DFT results

HfPdCuAl [F-43m]; r2SCAN; states at the Fermi level: 0.36 per eV per atom
Sr2PtScO6 [C2/m]; r2SCAN; states at the Fermi level: 0.38 per eV per atom
dysprosium gold silicide (DyAu₂Si₂) [I4/mmm, tetragonal]; r2SCAN; states at the Fermi level: 0.23 per eV per atom
calcium iron palladium oxide (Ca₂FePdO₆) [C2/m, monoclinic]; r²SCAN+U; states at the Fermi level: 0.38 per eV per atom